First-principles data

compound	space group	system	theory	remark	result
MgMnHfS4	Imma	-	r2SCAN	without LO-TO splitting	highest optical phonon frequency at Γ 377 cm⁻¹
Ba3SiS5	Pnma	holes	HSE06 + SOC	-	S (300 K, doping 1e+18 cm⁻³) 679 μV K⁻¹; S (300 K, doping 1e+19 cm⁻³) 482 μV K⁻¹; S (300 K, doping 1e+20 cm⁻³) 293 μV K⁻¹; S (300 K, doping 1e+21 cm⁻³) 122 μV K⁻¹
PbSn3S4	Pm	-	r²SCAN+rVV10	-	avg. Bader vol. (Pb) 23.7 Å3; avg. Bader vol. (Sn) 22.4 Å3; avg. Bader vol. (S) 26.4 Å3
CaMgAgSn2	I-4m2	-	r2SCAN	-	wavelength of the dip in reflectivity 450 nm; reflectance at the dip minimum 43 %
Ti2Se3	R-3	-	r2SCAN	-	density 5.38 g/cm³
orthorhombic lanthanum yttrium oxide	Pnma	+2.4% biaxial strain in the (001) plane	PET-OMAD-S (machine-learned potential)	-	average volume per atom 16 Å3/atom
AgCuCdGeSe4	I-4	F on Se's site	r²SCAN+rVV10 with HSE06 band edges	-	(+1/−1) transition level above the valence band 0.67 eV; (+1/−1) transition level below the conduction band 0.15 eV
CuInXeBr4	P3	-	r²SCAN+rVV10	-	density 4.80 g/cm³; energy relative to the most stable decomposition products 21 meV/atom; crystal binding energy relative to isolated atoms 2.49 eV/atom
C8H20Ga2O2	P-1	-	r²SCAN+rVV10	-	distance to the convex hull 200 meV/atom; crystal binding energy relative to isolated atoms 3.98 eV/atom; density 1.62 g/cm³
Er2NiSn6	Cmmm	Mössbauer signal from 119Sn nuclei	r2SCAN	-	average Mössbauer isomer shift (IS) referenced to CaSnO3 or SnO2 2.06 mm/s
LaIr2Zn4	P42/mnm	-	r2SCAN	-	ε″ (interband, 3 eV) 15; ε″ (interband, 5 eV) 7.3
C9H14ClN3O3	P21	-	r²SCAN+rVV10	-	average partial charge on carbon by Bader partitioning 0.61 e; average partial charge on hydrogen by Bader partitioning 0.20 e; average partial charge on oxygen by Bader partitioning -1.18 e; average partial charge on nitrogen by Bader partitioning -1.32 e; average partial charge on chlorine by Bader partitioning -0.78 e
B8 barium oxide	-	-2.4% uniaxial strain along [1-100]	PET-OMat-S (machine-learned potential)	-	average volume per atom 21 Å3/atom
La4CoBi2	I4/mmm	-	r²SCAN+rVV10	-	net spin magnetisation including spin-orbit coupling 0.58 μB per formula unit
C10H10Cl2CdN6O2	P-1	-1.2% biaxial strain in the (001) plane	HSE06+D3	-	a-axis lattice constant 3.704 Å; unit cell dimension b 6.407 Å; length of lattice vector c 14.32 Å; density 2.156 g/cm³; average nearest-neighbour interatomic distance 1.277 Å; shortest H nearest-neighbour distance 1.007 Å
Zr4Co3Si	Pm	-	r2SCAN	-	occupation n_4d per Zr atom 3.1; occupied Zr 4d band center relative to the Fermi level -2.07 eV; occupation n_3d per Co atom 7.9; occupied Co 3d band center relative to the Fermi level -1.94 eV; occupation n_3p per Si atom 3.1; occupied Si 3p band center relative to the Fermi level -3.11 eV
Ba2LaRuO6	R-3	+1.6% uniaxial strain along [1-100], other dimensions held	HSE06	-	average nearest-neighbour interatomic distance 2.164 Å; shortest O nearest-neighbour distance 1.954 Å; longest O–X distance (X = first-shell neighbor) 1.962 Å
Ti4N3	I4/mmm	at 5 GPa	PBEsol	-	average volume per atom 10 Å3/atom
Cu3SiTe4	I-42m	-	r²SCAN+rVV10, from the optical spectrum	-	ħω_p (Drude) 3.19 eV
ScZr4	I4/m	-	PBEsol	-	ΔHf 0.0 eV/atom
Sc2Cu3Al5	Cmc21	-	r2SCAN	-	average volume per atom 16 Å3/atom
BaY4Si5O17	P21/m	La on Ba's site	r²SCAN with HSE06 band edges	-	(+1/0) donor level above the valence band 5.73 eV; (+1/0) donor level below the conduction band 0.92 eV
MgCdTe2	P-4m2	interstitial Cd	r²SCAN+rVV10 with HSE06 band edges	further charges may be stable	no-phonon line energy for hole trapping by the defect in charge state +1 1.57 eV; relaxation energy for hole capture in charge state +1 0.33 eV; average phonon energy for hole capture in charge state +1 19 meV; lower bound on the electron–phonon coupling strength (Huang–Rhys S) for hole capture at defect charge +1 17.3; classical barrier height Eb for nonradiative h⁺ capture at q = +1 1.17 eV; photoluminescence peak energy for radiative recombination of a valence-band hole with the defect in charge state +1 1.24 eV
Na4Rh3IrS8	R-3m	-	r2SCAN	-	distance to the convex hull 11 meV/atom; crystal binding energy relative to isolated atoms 4.12 eV/atom; density 4.99 g/cm³; DFT+SOC formation energy -0.911 eV/atom; cohesion energy calculated with SO coupling 4.03 eV/atom
Mg2TeS	I-42d	-	r²SCAN+rVV10	-	constant-volume specific heat capacity at 298 K 0.435 J g⁻¹ K⁻¹
Hf4C2SbTe	P-6m2	Mo replacing Sb, 1 in 4	PET-OMat-S (machine-learned potential)	-	substitutional energy 2.5 eV
TaPd3	Pmmn	on the lattice of TaNi3	PBEsol+SOC	-	average DOS within approximately ±0.2 eV of the Fermi level 0.424 states/eV per atom
Hf4PtS6Se4	P3m1	-	optB88-vdW	doubtful: it includes the strain energy of another functional's geometry	ΔHf -1.4 eV/atom
Mg2GaBiO6	R3	-1.5% biaxial strain in the (10-10) plane	r2SCAN	without LO-TO splitting	highest optical phonon frequency at Γ 658 cm⁻¹
NbFeCoIn	F-43m	-	r2SCAN	-	occupation n_4d per Nb atom 4.4; occupied Nb 4d band center relative to the Fermi level -2.67 eV; occupation n_3d per Fe atom 6.8; occupied Fe 3d band center relative to the Fermi level -2.15 eV; occupation n_3d per Co atom 7.8; occupied Co 3d band center relative to the Fermi level -2.54 eV
La2YbRhO6	P21/c	-	r2SCAN	-	distance to the convex hull 10 meV/atom; crystal binding energy relative to isolated atoms 6.21 eV/atom; density 7.97 g/cm³; DFT+SOC formation energy -2.987 eV/atom
CdSnAs2 (cadmium tin arsenide)	Cm	-	PET-MAD-S 1.6 (machine-learned potential)	-	average volume per atom 29 Å3/atom